{"formula": "Li₂BaMn₂As₃", "sg": "P4̄m2, no. 115", "xc": "r2SCAN", "net magnetic moment [μB per formula unit]": 9.00}
{"formula": "CdGaAsS", "sg": "Pmn2₁, no. 31", "xc": "r2SCAN+rVV10", "net magnetic moment [μB per formula unit]": 0.00}
{"formula": "NbV₃O₈", "sg": "Pm, no. 6", "xc": "LDA", "remark": "another spin order may be lower", "net magnetic moment [μB per formula unit]": 4.00}
{"formula": "1T-VS₂", "sg": "P3̄m1, no. 164", "xc": "HSE12", "net magnetic moment [μB per formula unit]": 1.00}
{"formula": "C₁₂H₁₄BN", "sg": "P1, no. 1", "xc": "r2SCAN+D4", "net magnetic moment [μB per formula unit]": 0.00}
{"formula": "Ag2Cr3Se5STe", "sg": "P31m", "xc": "r2SCAN", "remark": "another spin order may be lower", "net magnetic moment [μB per formula unit]": 2.00}
{"formula": "Cs₂FeF₅", "sg": "P4/mmm, no. 123", "xc": "MS1", "net magnetic moment [μB per formula unit]": 0.00}
{"formula": "LiMnO₂", "sg": "P1, no. 1", "xc": "r2SCAN", "net magnetic moment [μB per formula unit]": 0.8}
{"formula": "WO(PO₄)", "sg": "Pnma, no. 62", "xc": "r2SCAN+rVV10", "remark": "the magnetic order is undecided", "net magnetic moment [μB per formula unit]": 1.00}
{"formula": "MgAl4S7", "sg": "F-43m", "xc": "r2SCAN", "net magnetic moment [μB per formula unit]": 0.00}
{"formula": "Ru₅CoSi₂Ge", "sg": "Amm2, no. 38", "xc": "PBE", "remark": "another spin order may be lower", "net magnetic moment [μB per formula unit]": 1.67}
{"formula": "TcNiPdSe₆", "sg": "P312, no. 149", "xc": "MGGAC", "remark": "doubtful: a missing or small moment may come from starting with too little spin, or none", "net magnetic moment [μB per formula unit]": 0.04}
{"formula": "Yb₂Ga", "sg": "Pnma, no. 62", "xc": "r2SCAN", "net magnetic moment [μB per formula unit]": 0.00}
{"formula": "Zn₃CoTe₅", "sg": "P2₁, no. 4", "xc": "r2SCAN+rVV10", "net magnetic moment [μB per formula unit]": 0.25}
{"formula": "LiNd₂I₃", "sg": "I4/mmm, no. 139", "xc": "r2SCAN", "remark": "4f moments left out", "net magnetic moment [μB per formula unit]": 0.00}
{"formula": "Ba₇ZrTa₁₆O₄₈", "sg": "P1, no. 1", "xc": "PBEsol", "net magnetic moment [μB per formula unit]": 0.00}